When n-type carriers in RbNaS (space group P4/nmm) is calculated with HSE06 + spin-orbit coupling, the highest power factor over relaxation time (300 K) is 2.2 ×10¹⁰ W/(m K² s), the highest power factor over relaxation time (600 K) is 6.2 ×10¹⁰ W/(m K² s) and the highest power factor over relaxation time (900 K) is 11 ×10¹⁰ W/(m K² s).
When BiPt2Te3 (space group P-3m1) is calculated with r²SCAN+rVV10, the bulk modulus is 62 GPa.
We ran r²SCAN+rVV10 on Na2CdSnSe4 (space group I-4) and found that its electron effective mass is 0.27 electron masses.
When Mg4Ag2Zn2Ga (space group P-1) is calculated with r2SCAN, the width of hyperbolic range is 0.00 eV and the mean interband ε2 from 800 to 2500 nm is 67.
We ran r2SCAN on Au3In2Sn2 (space group C2/m) and found that its colour CIELAB (L*) is 89, its colour CIELAB (a*) is 0.00, its colour CIELAB (b*) is -2 and its colour CIELAB (C*) is 2.
We ran PBEsol on a ScMoO2(11-20) slab (space group R-3m) (film thickness 10.6 Å) and found that its work function is 2.33 eV.
We ran r2SCAN on AgInSn (space group P1) and found that its states at Fermi level with spin-orbit coupling is 0.33 per eV per atom.
When Cs2Ni2PdS4 (space group Fmmm) is calculated with r²SCAN+rVV10, the electrons per atom (filled shells, S 3p) is 4.7 and the band centre from the valence band top (filled shells, S 3p) is -3.40 eV.